Simulation summary

With r²SCAN, we obtain for Cu2MgSiTeSe3 [Cm] (at 600 K) a frequency below which heat is carried (50%) of 29 cm-1 and a frequency below which heat is carried (90%) of 75 cm-1.